Calculated properties

Compound, Symmetry, Method, Result
ordered Hf0.25Zr0.75Si, Pmmm, r2SCAN, unit-cell volume (8 atoms) 144.8 Å³; volume per atom 18.10 Å³
SnGeSe2, P4/mmm, PBE, unit-cell volume 102.5 Å³; number of formula units Z 1
SnInLi6, P-6m2, AM05, unit-cell volume (8 atoms) 148.1 Å³; volume per atom 18.51 Å³
Zn4BeS4Te, R3m, r2SCAN+rVV10, unit-cell volume (hexagonal axes) 600.1 Å³; number of formula units Z 3
SnRb2ClBr5, I4mm, r2SCAN, unit-cell volume 607.1 Å³; number of atoms in the cell 18
spinel MoLi2O4, -, PBE, unit-cell volume 618.2 Å³; number of formula units Z 8; volume per atom 11.04 Å³
InPd2, C2/m, r2SCAN, unit-cell volume 197.9 Å³; number of atoms in the cell 12
V, Im-3m, PBEsol, unit-cell volume 26.11 Å³; number of atoms in the cell 2
TaPb2LuO6, R3, MACE-MPA-0 (machine-learned potential), unit-cell volume (hexagonal axes) 466.8 Å³; number of atoms in the cell 30
Rb2SiSb2, Ibam, PBEsol, unit-cell volume (Z = 4) 761.8 Å³; volume per atom 38.09 Å³
CoScC2, P4/nmm, r2SCAN, unit-cell volume (Z = 2) 80.00 Å³; volume per atom 10.00 Å³
AlNi2Pd, P4/mmm, r2SCAN, unit-cell volume (Z = 1) 48.82 Å³; volume per atom 12.21 Å³
BiTlS2, R3m, BEEF-vdW, "unit-cell volume (hexagonal axes, Z = 3) 347.5 Å³; volume per atom 28.96 Å³"
ZnB12O14(OH)10, P21/c, HSE06, unit-cell volume 852.6 Å³; number of formula units Z 2; volume per atom 9.070 Å³
Ni7RuGe4, P-3m1, PBEsol, unit-cell volume 140.2 Å³; number of atoms in the cell 12
TiTa3C4, R-3m, PBEsol, unit-cell volume (hexagonal axes) 256.8 Å³; number of atoms in the cell 24; volume per atom 10.70 Å³
Sn3NiEu5, P63/mcm, PBE+U, unit-cell volume 577.6 Å³; number of atoms in the cell 18; volume per atom 32.09 Å³
MoMn2N, R3m, PBEsol, "unit-cell volume (hexagonal axes, Z = 3) 124.8 Å³"
LuZnF5, I-4, r2SCAN, unit-cell volume (14 atoms) 223.0 Å³; volume per atom 15.93 Å³
Ga4PAs2Sb, P3m1, MACE-MPA-0+D3(BJ) (machine-learned potential), unit-cell volume 189.3 Å³; number of atoms in the cell 8
CBiO3, R-3m, r2SCAN+D3(BJ), unit-cell volume (hexagonal axes) 403.6 Å³; number of atoms in the cell 30
Fe13Co3, P4/mmm, r2SCAN, unit-cell volume (Z = 1) 184.0 Å³
Y2Ru6Al3B, P-6m2, MACE-MPA-0 (machine-learned potential), unit-cell volume 193.8 Å³; number of atoms in the cell 12
ZrTi7Au2Ag2, I4mm, PBEsol, unit-cell volume 410.0 Å³; number of formula units Z 2